First-principles data

r2SCAN+rVV10 gives C<sub>2</sub>H<sub>10</sub>F<sub>7</sub>N<sub>2</sub>Ta (C2/c, no. 15) a convex hull distance ΔE<sub>hull</sub> of 0.0 meV atom⁻¹, an E<sub>coh</sub> of 4.37 eV per atom, a density ρ of 3.11 g/cm³ and a formation enthalpy with spin-orbit coupling of -1.514 eV per atom.
r2SCAN shifted to the HSE06 gap predicts that NaLiHgO<sub>2</sub> (P3m1, no. 156) has a computed excess of the optical onset over the energy gap of 0.01 eV, an E<sub>onset</sub> (direct absorption, α = 10/μm) of 2.11 eV, a direct optical absorption coefficient α at λ = 589 nm of 10 per μm and an ideal solar conversion efficiency of a 0.5 micron thick PV cell without phonon-assisted absorption of 32.5 %.
r²SCAN gives IrBiAs (P21/c) a hole band mass in a direction inclined at 5° to [001] of 0.19 mₑ, a b-axis hole mass m<sub>h</sub>,b of 0.36 mₑ and a hole effective mass at 5 degrees from the direction perpendicular to the bc plane of 0.81 mₑ.
r2SCAN+U shifted to the HSE06 gap predicts that Na<sub>3</sub>ScMo<sub>2</sub>O<sub>6</sub> (C2/m, no. 12) has a long-wavelength index of refraction of 2.06, an ε<sub>∞</sub> of 4.23, a refractive index n (λ = 589 nm) of 2.13, a birefringence Δn at long wavelengths of 0.178, a birefringence value (Δn) at λ = 589 nm of 0.219 and an Abbe number of 20.
r²SCAN predicts that Mg<sub>2</sub>Zn<sub>2</sub>Al (P4/mbm, no. 127) has a minimum Zn–Zn interatomic distance of 2.48 Å, a minimum zinc–aluminum bond distance d<sub>min</sub> of 2.58 Å and a minimum magnesium–zinc bond distance d<sub>min</sub> of 2.78 Å.
r2SCAN+rVV10 predicts that C<sub>16</sub>H<sub>12</sub>Cd<sub>3</sub>N<sub>2</sub>O<sub>16</sub> (P-1, no. 2) has an E(VB) − E(VB−1) of 0.04 eV.
r2SCAN+rVV10 predicts that P42/mnm CoGa3(100) on F-43m CdTe(110) has a shortest interfacial contact distance of 2.58 Å.
MACE-MPA-0+D3(BJ) (machine-learned potential) predicts that Mg<sub>2</sub>Al<sub>2</sub>Se<sub>3</sub>Te<sub>2</sub> (P-3m1, no. 164) has a formation energy of -0.9 eV per atom.